Calculated properties

When ErWO4Br [P-1] is calculated with r2SCAN meta-GGA, the 44 component of the elastic stiffness tensor in Voigt notation is 16.6 GPa, the 55 component of the elastic stiffness tensor in Voigt notation is 27.0 GPa, the 66 component of the elastic stiffness tensor in Voigt notation is 19.1 GPa, the 14 component of the elastic stiffness tensor in Voigt notation is -0.1 GPa, the 15 component of the elastic stiffness tensor in Voigt notation is 4.1 GPa and the 16 component of the elastic stiffness tensor in Voigt notation is 4.0 GPa.
We ran r2SCAN meta-GGA on Ba2Cu2F7 [P-1] and found that its 24 component of the elastic stiffness tensor in Voigt notation is -11.1 GPa, its 25 component of the elastic stiffness tensor in Voigt notation is 5.3 GPa, its 26 component of the elastic stiffness tensor in Voigt notation is -13.4 GPa, its 34 component of the elastic stiffness tensor in Voigt notation is -13.8 GPa, its 35 component of the elastic stiffness tensor in Voigt notation is -0.7 GPa and its 36 component of the elastic stiffness tensor in Voigt notation is -5.9 GPa.
When ordered Nb2W0.5Mo0.5 [Cmmm] is calculated with r2SCAN meta-GGA, the 44 component of the elastic stiffness tensor in Voigt notation is 30.4 GPa, the 55 component of the elastic stiffness tensor in Voigt notation is 89.0 GPa and the 66 component of the elastic stiffness tensor in Voigt notation is 30.0 GPa.
When La2MoN3 [Immm] is calculated with r2SCAN meta-GGA, the 11 component of the elastic stiffness tensor in Voigt notation is 184 GPa, the 12 component of the elastic stiffness tensor in Voigt notation is 77.6 GPa, the 13 component of the elastic stiffness tensor in Voigt notation is 99.0 GPa, the 22 component of the elastic stiffness tensor in Voigt notation is 370 GPa, the 23 component of the elastic stiffness tensor in Voigt notation is 122 GPa and the 33 component of the elastic stiffness tensor in Voigt notation is 310 GPa.